Calculated properties

Calculations on 1T-Nb2CS2 (P-3m1) (+1.5% shear strain between [1-100] and [0001]) with r2SCAN+D3(BJ) yield an average DOS within approximately ±0.2 eV of the Fermi level of 0.288 states/eV per atom, an energy relative to the unstrained structure of 0.256 meV/atom and a shear stress of 0.336 GPa. Calculations on KMo2(P2O7)2 (P-1) with r2SCAN+U yield an antiferromagnetic ordering temperature of 12 K, a mean-field transition temperature TMF of 16 K, a paramagnetic Curie temperature θp of 5.0 K, a total magnon bandwidth W_mag of 6.0 meV, a maximum spin-wave velocity of 1.2 km s⁻¹ and a magnon velocity (minimum) of 0.71 km s⁻¹. With DFT-r2SCAN, we obtain for Hf2Nb2Ru (I4/mmm) a C11 of 276 GPa, a C12 of 98.3 GPa, a C13 of 114 GPa, a C33 of 264 GPa, a C44 of 49.5 GPa and a C66 of 60.2 GPa. With r2SCAN with HSE06 band edges, we obtain for a vanadium vacancy in trigonal Ag2 Ba1 Mg1 O8 V2 (P3̄) a number of unpaired electrons (q = 0) of 3, a number of unpaired electrons (q = -1) of 0.00, a number of unpaired electrons (q = -4) of 1 and a number of unpaired electrons (q = -5) of 0.00. With r2SCAN+rVV10, we obtain for monoclinic La4 Pd1 Te3 (P2/c) a La 5d contribution to N(EF) in states per eV per La atom of 0.86, a La 4f contribution to N(EF) in states per eV per La atom of 0.093, a Pd 4d contribution to N(EF) in states per eV per Pd atom of 0.082, a Te 5s contribution to N(EF) in states per eV per Te atom of 0.005 and a Te 5p contribution to N(EF) in states per eV per Te atom of 0.062. With r2SCAN+rVV10 shifted to the HSE06 gap, we obtain for orthorhombic K2 Mg1 Te2 (Ibam) a long-wavelength index of refraction of 2.08, a high-frequency relative permittivity of 4.32, a refractive index at 589 nm of 2.20, a Δn (long-wavelength limit) of 0.038, an optical anisotropy Δn (589 nm) of 0.048 and an Abbe no. of 12. Calculations on Ge2SnTeS3 (Cm) with DFT-HSE06 yield a formation energy referenced to the C2/m phases of Ge₂SnTe₄ and Ge₂SnS₄ of 19.56 meV/atom. With r2SCAN+U+rVV10, we obtain for rhombohedral Br8 K1 Rb1 V2 (R3̄) a m(V) of 1.76 μ_B. Calculations on tetragonal Al1 Ga1 La1 Pt2 (P4/nmm) with DFT-r2SCAN yield a number of 4s electrons per gallium atom in filled states of 1.2, a mean energy of the filled gallium 4s states measured from the Fermi level of -6.54 eV, a number of 4p electrons per gallium atom in filled states of 2.1, a mean energy of the filled gallium 4p states measured from the Fermi level of -3.17 eV, a number of 3p electrons per aluminum atom in filled states of 2.1 and a mean energy of the filled aluminum 3p states measured from the Fermi level of -3.34 eV. Calculations on hexagonal Al2 Pt3 Zr1 (P6₃/mmc) with DFT-r2SCAN yield a number of 4d electrons per zirconium atom in filled states of 2.9, a mean energy of the filled zirconium 4d states measured from the Fermi level of -3.12 eV, a number of 5d electrons per platinum atom in filled states of 9.0, a mean energy of the filled platinum 5d states measured from the Fermi level of -4.39 eV, a number of 3p electrons per aluminum atom in filled states of 2.3 and a mean energy of the filled aluminum 3p states measured from the Fermi level of -4.48 eV. With DFT-HSE06, we obtain for monoclinic O4 S1 Te1 (Cc) a cell volume per atom of 16 A^3/atom. Calculations on TiNiSi-type MnCoSi with DFT-r2SCAN yield a calculated VBM–CBM gap of 0.0 eV.